Calculated properties

[PET-OMAD-S (machine-learned potential)] Y2BaO4 in Fd-3m, #227, under biaxial strain of +2.25% in the (110) plane, other dimensions fixed: E_strain = 11.83 meV atom⁻¹, mean in-plane normal stress in the tension-positive convention = 4.888 GPa
[SCC-DFTB (tight binding)] lonsdaleite Si, (0001) plane strained biaxially by -1.5%: E_strain = 6.582 meV atom⁻¹, mean in-plane normal stress in the tension-positive convention = -3.523 GPa
[SG4] InGa4P5 in R3m, +2% uniaxial strain along [0001], other dimensions held: E_strain = 4.006 meV atom⁻¹, axial stress under uniaxial loading (tensile positive) = 3.186 GPa
[PBEsol] AuPTe in Cm, #8, uniaxial [010] strain of -2.4%: E_strain = 4.674 meV atom⁻¹, axial stress under uniaxial loading (tensile positive) = -2.878 GPa
[PET-OMAD-S (machine-learned potential)] Zr3TiC2Sn2 in P3m1, +1.2% uniaxial strain along [11-20]: E_strain = 1.335 meV atom⁻¹, axial stress under uniaxial loading (tensile positive) = 2.119 GPa
[r2SCAN] 4H-Ag, uniaxial [0001] strain of -2% (remark: doubtful: the k-mesh, or the interpolation on it, may be too coarse): E_strain = 2.847 meV atom⁻¹, axial stress under uniaxial loading (tensile positive) = -2.383 GPa
[PET-OMAD-S (machine-learned potential)] Ca5PdAg4 in P4/mmm, -0.5% uniaxial strain along [100]: E_strain = 0.076 meV atom⁻¹, axial stress under uniaxial loading (tensile positive) = -0.212 GPa
[r2SCAN] BiO2 in C2/c, #15, under biaxial strain of +3% in the (001) plane, other dimensions fixed: E_strain = 15.43 meV atom⁻¹, mean in-plane normal stress in the tension-positive convention = 5.716 GPa
[PET-OMAD-S (machine-learned potential)] Au2ScHgSi2 in P-6m2, #187, (0001) plane strained biaxially by +1.5%: E_strain = 4.966 meV atom⁻¹, mean in-plane normal stress in the tension-positive convention = 2.770 GPa
[r2SCAN] Al2PdIr2MnTi2 in P-4m2, #115, (001) plane strained biaxially by +1.6% (remark: doubtful): E_strain = 5.067 meV atom⁻¹
[MACE-MPA-0 (machine-learned potential)] Ga5N2P2As in Imm2, #44, uniaxial [010] strain of -2%: E_strain = 2.296 meV atom⁻¹, axial stress under uniaxial loading (tensile positive) = -2.087 GPa
[r2SCAN] ordered Ga0.25Al0.75N in Amm2, #38, (001) plane strained biaxially by -0.5%: E_strain = 0.550 meV atom⁻¹, mean in-plane normal stress in the tension-positive convention = -1.501 GPa
[revPBE0] ordered Hg0.25Zn0.75S0.25Te0.75 in P3m1, #156, (10-10) plane strained biaxially by +1.6%: E_strain = 3.961 meV atom⁻¹, mean in-plane normal stress in the tension-positive convention = 1.363 GPa
[r2SCAN] ZnTiO3 in P-1, +2% biaxial strain in the (001) plane, other dimensions held: E_strain = 6.672 meV atom⁻¹, mean in-plane normal stress in the tension-positive convention = 3.677 GPa
[PBEsol] rhombohedral Sb in R-3m, #166, under biaxial strain of +1% in the (11-20) plane, other dimensions fixed: E_strain = 1.805 meV atom⁻¹, mean in-plane normal stress in the tension-positive convention = 1.000 GPa
[PBEsol] MgCN2 in R-3m, +2% uniaxial strain along [0001]: E_strain = 4.631 meV atom⁻¹, axial stress under uniaxial loading (tensile positive) = 7.005 GPa
[r2SCAN+D3(BJ)] P in Amm2, #38, (001) plane strained biaxially by +1%: E_strain = 1.481 meV atom⁻¹, mean in-plane normal stress in the tension-positive convention = 1.157 GPa
[PET-OMAD-S (machine-learned potential)] ordered Hf1.5Ti0.5CS in P-3m1, #164, (0001) plane strained biaxially by +2.4%: E_strain = 16.31 meV atom⁻¹, mean in-plane normal stress in the tension-positive convention = 7.546 GPa
[MACE-MPA-0 (machine-learned potential)] Sr5CaO6 in C2/m, -1% biaxial strain in the (010) plane: E_strain = 1.995 meV atom⁻¹, mean in-plane normal stress in the tension-positive convention = -1.911 GPa
[MACE-MPA-0 (machine-learned potential)] ordered Cd0.125Zn0.875O in P3m1, #156, (11-20) plane strained biaxially by +1%: E_strain = 1.375 meV atom⁻¹, mean in-plane normal stress in the tension-positive convention = 1.719 GPa
[PET-OMat-S (machine-learned potential)] GaMo4Te4Se4 in F-43m, #216, (001) plane strained biaxially by -1.5%: E_strain = 4.103 meV atom⁻¹, mean in-plane normal stress in the tension-positive convention = -1.889 GPa
[LDA] FeCoPI, sheet, +2% biaxial strain in its plane (remark: doubtful): E_strain = 8.211 meV atom⁻¹, mean normal membrane stress (tension positive) = 1.928 N/m
[EAM (force field)] ZrAuAl in F-43m, +2% biaxial strain in the (001) plane, other dimensions held: E_strain = 8.398 meV atom⁻¹, mean in-plane normal stress in the tension-positive convention = 2.877 GPa
[vdW-DF3-opt1] Sr3Sc2O6 in I4/mmm, -2.4% biaxial strain in the (001) plane: E_strain = 13.71 meV atom⁻¹, mean in-plane normal stress in the tension-positive convention = -6.173 GPa
[r2SCAN] AlN in R3m, +1.6% uniaxial strain along [0001], other dimensions held: E_strain = 3.526 meV atom⁻¹, axial stress under uniaxial loading (tensile positive) = 7.014 GPa
[rVV10] Sb2Se2Te in R-3m, #166, uniaxial [11-20] strain of -2%: E_strain = 2.107 meV atom⁻¹, axial stress under uniaxial loading (tensile positive) = -1.140 GPa
[PET-OMAD-S (machine-learned potential)] ordered Cd0.4Zn0.6S0.4Se0.6 in R3m, #160, under biaxial strain of +2% in the (11-20) plane, other dimensions fixed: E_strain = 7.969 meV atom⁻¹, mean in-plane normal stress in the tension-positive convention = 2.622 GPa
[PBEsol] Mg2HgZn5Se8 in P3m1, -1.5% uniaxial strain along [11-20]: E_strain = 1.059 meV atom⁻¹, axial stress under uniaxial loading (tensile positive) = -0.935 GPa
[vdW-DF2] ordered LiTa0.5Nb0.5O3 in Amm2, #38, under biaxial strain of +1% in the (001) plane, other dimensions fixed: E_strain = 1.749 meV atom⁻¹, mean in-plane normal stress in the tension-positive convention = 1.865 GPa
[r2SCAN] Cd2SrRb2S4 in C2/m, #12, under biaxial strain of +2% in the (001) plane, other dimensions fixed: E_strain = 5.011 meV atom⁻¹, mean in-plane normal stress in the tension-positive convention = 1.324 GPa
[SCAN] BeZnSeTe in Pmm2, +2.4% uniaxial strain along [001]: E_strain = 2.559 meV atom⁻¹, axial stress under uniaxial loading (tensile positive) = 1.695 GPa
[vdW-DF-cx] TiIn2ZnO6 in R3, #146, uniaxial strain ∥ [0001]: -4.5%, transverse dimensions constant: E_strain = 15.14 meV atom⁻¹, axial stress under uniaxial loading (tensile positive) = -9.239 GPa